Simulation summary

At the r2SCAN+U level, BaMo₂P₄O₁₄ (No. 15) shows an electron effective mass along a direction 5° from [100] of 3.3 m_e, an electron mass 5° off the ab-plane normal of 3.8 m_e and an electron mass parallel to the b-axis of 4.6 m_e.
According to r2SCAN+U, CaCrO3 (P-1) has a conduction-band effective mass at 5° from [11̄0] of 2.7 m_e, a conduction-band effective mass at 6° from [110] of 7.6 m_e and an electron mass 4° off the ab-plane normal of 40 m_e.
According to r2SCAN+rVV10, Ga₂AuCl₈ (No. 12) has a conduction-band effective mass at 13° from [101] of 28 m_e.
According to r2SCAN, Cr2Pu5S12 (C2/m) has a conduction-band effective mass at 12° from [101̄] of 8.7 m_e, a conduction-band effective mass at 20° from [101] of 14 m_e and an electron mass parallel to the b-axis of 18 m_e.
According to r2SCAN, NbRhO₄ (No. 109) has a me* in the ab plane of 4.1 m_e and an electron effective mass along the c axis of 1.6 m_e.
At the r2SCAN+rVV10 level, C₂₉H₂₀CoN₂O₃P (No. 5) shows an electron mass parallel to the b-axis of 6.0 m_e.
According to r2SCAN, Na3UNp2S6 (C2/m) has an a-axis electron effective mass of 0.38 m_e, an electron mass parallel to the b-axis of 0.80 m_e and an out-of-plane (⊥ ab) electron effective mass m* of 0.84 m_e.
According to r2SCAN+rVV10, PdK₄As₂S₈ (No. 2) has an electron effective mass m* along a direction tilted 10° from the reciprocal axis a* of 0.72 m_e, an electron effective mass in a direction tilted 10 degrees from the c axis of 3.4 m_e and a conduction-band effective mass 6° off the ac-plane normal of 5.3 m_e.